Computed values

crystal  space group  system  functional  result
Si2Ta2Zr  P4/mbm  -  PET-OMAD-S (machine-learned potential)  bulk modulus B0 172 GPa
Ni2Si2Zr  I4/mmm  (110)-plane biaxial strain: -0.75%  optB86b-vdW  near-Fermi-level density of states (DOS, window half-width ≈ 0.2 eV) 0.569 states/eV per atom; total energy per atom referenced to zero strain 1.587 meV per atom; avg. in-plane stress (+ = tension) -2.438 GPa
GeInLaMg2  I4mm  -  DFT (r2SCAN)  m(La) 0.12 μB
Y2Se5  Cmcm  -  r2SCAN+rVV10  wavelength of the dip in R(λ) 440 nm; minimum reflectance of the dip 17 %